MoNb4Sb4 (I4/m, tetragonal) was studied in r2SCAN, where its unscreened plasma energy of free electrons equals 2.46 eV, its least unscreened plasma energy over polarisations equals 1.82 eV, its lowest plasmon equals 19.30 eV, its sunlight absorbed by an opaque piece equals 46 %, its daylight through a 10 nm film equals 24 % and its width of hyperbolic range equals 0.00 eV.

Within MACE-MPA-0 (machine-learned potential), MgCd4O5 (I-4) is found to have a lowest optical phonon at the zone centre (negative if imaginary) of 80.17 cm⁻¹.